DFT results

- ordered AlAs₀.₅Sb₀.₅ [P4̄m2]: r²SCAN formation enthalpy -0.42 eV atom⁻¹
- FeCoRuP [P4/nmm]: r²SCAN formation enthalpy -0.16 eV atom⁻¹
- ordered K₀.₅Li₀.₅F [I4₁/amd]: HSE06 formation enthalpy -2.79 eV atom⁻¹
- β-Li3TaO4 [C2/c]: r2SCAN+rVV10 formation enthalpy -2.74 eV atom⁻¹